Within PET-OMAD-S (machine-learned potential), MgZn3Ge4Te12 (Pm, no. 6) is found to have a volume of the unit cell of 560.2 Å³ and a number of formula units Z of 1.
BaLuMn2O6 (Cmmm, no. 65) was studied in PBE+U, where its unit-cell volume equals 472.0 Å³ and its number of formula units Z equals 4.
Within SevenNet-l3i5 (machine-learned potential), Ba3HfZr2O9 (P4/mmm, no. 123) is found to have a volume of the conventional unit cell (Z = 1) of 228.4 Å³.
Pt5NiSi3 (Amm2, no. 38) was studied in CHGNet 0.3.0 (machine-learned potential) (remark: doubtful: it relaxed to a cell whose proportions differ from the given one's by over 8%), where its cell volume V equals 264.6 Å³, its number of atoms in the cell equals 18 and its volume per atom equals 14.70 Å³.
Nd2NiSb4 (P-4m2, no. 115) was studied in r²SCAN, where its conventional cell volume equals 185.4 Å³ and its number of atoms in the cell equals 7.
Within r²SCAN, Ti7W6O30 (P3, no. 143) is found to have a cell volume (Z = 1) of 529.8 Å³.
Within r²SCAN, RhSe2 (Pnnm, no. 58) is found to have a unit-cell volume of 115.7 Å³ and a number of formula units Z of 2.
Within r2SCAN+rVV10, CsIrPtSb2 (I-4m2) is found to have a cell volume V of 272.2 Å³ and a number of formula units Z of 2.
Within WC, KIn2TaSe4 (I-42m, no. 121) is found to have a unit-cell volume of 468.0 Å³ and a number of formula units Z of 2.
Ba2MoWO8 (I-4, no. 82) was studied in BLYP, where its conventional cell volume equals 436.2 Å³ and its number of formula units Z equals 2.
TlFeO2 (R-3c, no. 167) was studied in r2SCAN+U, where its cell volume (hexagonal axes, 48 atoms) equals 774.7 Å³.
NaHg2GaS4 (Ama2, no. 40) was studied in PET-OMat-S (machine-learned potential), where its unit-cell volume (Z = 4) equals 814.7 Å³.
Mg3AuAl3Si2 (P-62m, no. 189) was studied in GGA-PBEsol, where its unit cell volume (9 atoms) equals 157.4 Å³.
YRuPO (P4/nmm, no. 129) was studied in GGA-PBEsol, where its volume of the unit cell (Z = 2) equals 121.2 Å³ and its volume per atom equals 15.16 Å³.
V5W3O20 (P-1, no. 2) was studied in r2SCAN+U, where its unit cell volume (56 atoms) equals 709.0 Å³.
Within r2SCAN+U, PbNiF6 (R-3, no. 148) is found to have a volume of the conventional unit cell (hexagonal axes, 24 atoms) of 322.1 Å³.
FeCo9 (P-6m2, no. 187) was studied in EAM (force field), where its cell volume V equals 111.6 Å³ and its number of formula units Z equals 1.
Within r²SCAN, Y2NiZnO6 (R-3, no. 148) is found to have a cell volume V (hexagonal axes, Z = 3) of 320.7 Å³ and a volume per atom of 10.69 Å³.
Within GGA-PBE, Ti3Pt3Ge2Si (I-4m2, no. 119) is found to have a unit cell volume (18 atoms) of 317.1 Å³ and a volume per atom of 17.62 Å³.
ordered CdSe0.4Te0.6 (R3m, no. 160) was studied in GGA-PBEsol, where its volume of the unit cell (hexagonal axes, 30 atoms) equals 952.5 Å³.
Within r²SCAN, Sr2Pd5Sb2 (P4/mmm) is found to have a unit-cell volume of 197.5 Å³ and a number of formula units Z of 1.
Ta2Cu3Ni3 (P-6m2, no. 187) was studied in r²SCAN, where its unit-cell volume (8 atoms) equals 101.0 Å³.
WAl5 (P6322, no. 182) was studied in r²SCAN, where its cell volume V equals 180.8 Å³ and its number of atoms in the cell equals 12.
Cd3HgBe2Te6 (P3m1, no. 156) was studied in CAM-B3LYP, where its cell volume equals 373.5 Å³ and its number of atoms in the cell equals 12.
Within HSE, Al3GaPNAs2 (Amm2) is found to have a volume of the unit cell of 301.9 Å³ and a number of formula units Z of 2.
Within DFT-LDA, MgCdVO4 (Cm, no. 8) is found to have a cell volume of 166.2 Å³ and a number of atoms in the cell of 14.
Within r²SCAN, Zr2TiN4 (P2/m) is found to have a conventional cell volume of 87.15 Å³, a number of formula units Z of 1 and a volume per atom of 12.45 Å³.
YRhTe (F-43m) was studied in r2SCAN+rVV10, where its volume of the conventional unit cell (12 atoms) equals 271.6 Å³.
NbWMo2 (Fm-3m, no. 225) was studied in mBEEF, where its cell volume V (Z = 4) equals 253.3 Å³.
K2Ni2NpSe4 (C2/m, no. 12) was studied in r²SCAN, where its volume of the unit cell (Z = 2) equals 449.8 Å³.
Janus SnSSe (P3m1) was studied in SevenNet-l3i5+D3(BJ) (machine-learned potential), where its cell volume V equals 73.40 Å³, its number of atoms in the cell equals 3 and its volume per atom equals 24.47 Å³.
Within GGA-PBEsol, Cu2SnS2Te (Imm2) is found to have a volume of the unit cell of 264.7 Å³ and a number of atoms in the cell of 12.